{"compound": "orthorhombic Mg1 N4 Sr2 W1", "space_group": "Pmmn", "system": "holes in the valence band", "method": "r2SCAN+SOC", "thermoelectric power at 600 K and a carrier density of 1e+18 cm⁻³ [μV K⁻¹]": 791, "thermoelectric power at 600 K and a carrier density of 1e+19 cm⁻³ [μV K⁻¹]": 592, "thermoelectric power at 600 K and a carrier density of 1e+20 cm⁻³ [μV K⁻¹]": 395, "thermoelectric power at 600 K and a carrier density of 1e+21 cm⁻³ [μV K⁻¹]": 204}
{"compound": "hexagonal tripotassium arsenide (K3As)", "space_group": "P63/mmc", "system": "holes in the valence band", "method": "HSE06+SOC", "remark": "The holes are so heavy that they may hop rather than move in bands, which the calculation assumes", "thermoelectric power at 600 K and a carrier density of 1e+18 cm⁻³ [μV K⁻¹]": 223, "thermoelectric power at 600 K and a carrier density of 1e+19 cm⁻³ [μV K⁻¹]": 650, "thermoelectric power at 600 K and a carrier density of 1e+20 cm⁻³ [μV K⁻¹]": 462, "thermoelectric power at 600 K and a carrier density of 1e+21 cm⁻³ [μV K⁻¹]": 262}
{"compound": "tetragonal magnesium metastannate (MgSnO3)", "space_group": "I4/mcm", "system": "electrons in the conduction band", "method": "r2SCAN+SOC", "thermoelectric power at 600 K and a carrier density of 1e+18 cm⁻³ [μV K⁻¹]": -412, "thermoelectric power at 600 K and a carrier density of 1e+19 cm⁻³ [μV K⁻¹]": -221, "thermoelectric power at 600 K and a carrier density of 1e+20 cm⁻³ [μV K⁻¹]": -74}
{"compound": "ZnInGaTeSe3", "space_group": "P1", "system": "holes", "method": "r2SCAN+SOC", "thermoelectric power at 600 K and a carrier density of 1e+18 cm⁻³ [μV K⁻¹]": 589, "thermoelectric power at 600 K and a carrier density of 1e+19 cm⁻³ [μV K⁻¹]": 393, "thermoelectric power at 600 K and a carrier density of 1e+20 cm⁻³ [μV K⁻¹]": 219, "thermoelectric power at 600 K and a carrier density of 1e+21 cm⁻³ [μV K⁻¹]": 100}
{"compound": "monoclinic Mg3 Nb2 O8", "space_group": "C2/m", "system": "holes in the valence band", "method": "r2SCAN+SOC", "thermoelectric power at 600 K and a carrier density of 1e+18 cm⁻³ [μV K⁻¹]": 804, "thermoelectric power at 600 K and a carrier density of 1e+19 cm⁻³ [μV K⁻¹]": 605, "thermoelectric power at 600 K and a carrier density of 1e+20 cm⁻³ [μV K⁻¹]": 407, "thermoelectric power at 600 K and a carrier density of 1e+21 cm⁻³ [μV K⁻¹]": 206}
{"compound": "orthorhombic F2 O1 Si1", "space_group": "Pnna", "system": "electrons in the conduction band", "method": "HSE06+SOC", "thermoelectric power at 600 K and a carrier density of 1e+18 cm⁻³ [μV K⁻¹]": -519, "thermoelectric power at 600 K and a carrier density of 1e+19 cm⁻³ [μV K⁻¹]": -323, "thermoelectric power at 600 K and a carrier density of 1e+20 cm⁻³ [μV K⁻¹]": -146}
{"compound": "tetragonal B1 Cu2 In1 Se4", "space_group": "I-4", "system": "electrons in the conduction band", "method": "r2SCAN+SOC", "thermoelectric power at 600 K and a carrier density of 1e+18 cm⁻³ [μV K⁻¹]": -319, "thermoelectric power at 600 K and a carrier density of 1e+19 cm⁻³ [μV K⁻¹]": -145, "thermoelectric power at 600 K and a carrier density of 1e+20 cm⁻³ [μV K⁻¹]": -66}
{"compound": "tetragonal Cd4 F6 O1", "space_group": "P42/nmc", "system": "electrons in the conduction band", "method": "HSE06+SOC", "thermoelectric power at 600 K and a carrier density of 1e+18 cm⁻³ [μV K⁻¹]": -461, "thermoelectric power at 600 K and a carrier density of 1e+19 cm⁻³ [μV K⁻¹]": -267, "thermoelectric power at 600 K and a carrier density of 1e+20 cm⁻³ [μV K⁻¹]": -101}
{"compound": "cubic Cs3 F3 H12 N4", "space_group": "I-43d", "system": "holes in the valence band", "method": "HSE06+SOC", "remark": "The holes are so heavy that they may hop rather than move in bands, which the calculation assumes", "thermoelectric power at 600 K and a carrier density of 1e+18 cm⁻³ [μV K⁻¹]": 818, "thermoelectric power at 600 K and a carrier density of 1e+19 cm⁻³ [μV K⁻¹]": 620, "thermoelectric power at 600 K and a carrier density of 1e+20 cm⁻³ [μV K⁻¹]": 421, "thermoelectric power at 600 K and a carrier density of 1e+21 cm⁻³ [μV K⁻¹]": 223}
{"compound": "orthorhombic K1 Li1 O1", "space_group": "Cmce", "system": "holes in the valence band", "method": "r2SCAN+SOC", "thermoelectric power at 600 K and a carrier density of 1e+18 cm⁻³ [μV K⁻¹]": 863, "thermoelectric power at 600 K and a carrier density of 1e+19 cm⁻³ [μV K⁻¹]": 664, "thermoelectric power at 600 K and a carrier density of 1e+20 cm⁻³ [μV K⁻¹]": 466, "thermoelectric power at 600 K and a carrier density of 1e+21 cm⁻³ [μV K⁻¹]": 266}
{"compound": "rhombohedral barium bismuth oxide", "system": "holes in the valence band", "method": "r2SCAN+SOC", "remark": "The undoped crystal's own electrons and holes change the coefficient by 10 μV/K or more up to 10¹⁸ per cm³ at 300 K, up to 10²⁰ at 600 K and up to 10²⁰ at 900 K, and the second set's often at heavier doping and lower temperature too. Those values, of which some even have their sign reversed, hang on the gap, and on giving electrons and holes the same relaxation time. r2SCAN usually makes a gap too narrow. HSE06 gives these bands a gap of 0.67 eV", "thermoelectric power at 600 K and a carrier density of 1e+18 cm⁻³ [μV K⁻¹]": -65, "thermoelectric power at 600 K and a carrier density of 1e+19 cm⁻³ [μV K⁻¹]": 123, "thermoelectric power at 600 K and a carrier density of 1e+20 cm⁻³ [μV K⁻¹]": 304, "thermoelectric power at 600 K and a carrier density of 1e+21 cm⁻³ [μV K⁻¹]": 113}
{"compound": "monoclinic calcium pyrovanadate (Ca2V2O7)", "space_group": "C2/m", "system": "holes in the valence band", "method": "HSE06+SOC", "thermoelectric power at 600 K and a carrier density of 1e+18 cm⁻³ [μV K⁻¹]": 818, "thermoelectric power at 600 K and a carrier density of 1e+19 cm⁻³ [μV K⁻¹]": 619, "thermoelectric power at 600 K and a carrier density of 1e+20 cm⁻³ [μV K⁻¹]": 421, "thermoelectric power at 600 K and a carrier density of 1e+21 cm⁻³ [μV K⁻¹]": 227}
{"compound": "trigonal Ge1 O6 Sr1 W1", "space_group": "P312", "system": "holes in the valence band", "method": "HSE06+SOC", "thermoelectric power at 600 K and a carrier density of 1e+18 cm⁻³ [μV K⁻¹]": 869, "thermoelectric power at 600 K and a carrier density of 1e+19 cm⁻³ [μV K⁻¹]": 671, "thermoelectric power at 600 K and a carrier density of 1e+20 cm⁻³ [μV K⁻¹]": 473, "thermoelectric power at 600 K and a carrier density of 1e+21 cm⁻³ [μV K⁻¹]": 276}
{"compound": "monoclinic cesium hydroselenate (CsHSeO4)", "space_group": "P21/c", "system": "holes in the valence band", "method": "HSE06+SOC", "remark": "The holes are so heavy that they may hop rather than move in bands, which the calculation assumes", "thermoelectric power at 600 K and a carrier density of 1e+18 cm⁻³ [μV K⁻¹]": 826, "thermoelectric power at 600 K and a carrier density of 1e+19 cm⁻³ [μV K⁻¹]": 627, "thermoelectric power at 600 K and a carrier density of 1e+20 cm⁻³ [μV K⁻¹]": 429, "thermoelectric power at 600 K and a carrier density of 1e+21 cm⁻³ [μV K⁻¹]": 230}
{"compound": "monoclinic Ag1 F5 Pt1", "space_group": "C2/c", "system": "electrons in the conduction band", "method": "HSE06+SOC", "thermoelectric power at 600 K and a carrier density of 1e+18 cm⁻³ [μV K⁻¹]": -769, "thermoelectric power at 600 K and a carrier density of 1e+19 cm⁻³ [μV K⁻¹]": -571, "thermoelectric power at 600 K and a carrier density of 1e+20 cm⁻³ [μV K⁻¹]": -372, "thermoelectric power at 600 K and a carrier density of 1e+21 cm⁻³ [μV K⁻¹]": -170}
{"compound": "orthorhombic Cu1 S2 Sr1 Te1 Y1", "space_group": "Cmcm", "system": "holes in the valence band", "method": "HSE06+SOC", "thermoelectric power at 600 K and a carrier density of 1e+18 cm⁻³ [μV K⁻¹]": 583, "thermoelectric power at 600 K and a carrier density of 1e+19 cm⁻³ [μV K⁻¹]": 385, "thermoelectric power at 600 K and a carrier density of 1e+20 cm⁻³ [μV K⁻¹]": 189, "thermoelectric power at 600 K and a carrier density of 1e+21 cm⁻³ [μV K⁻¹]": 38}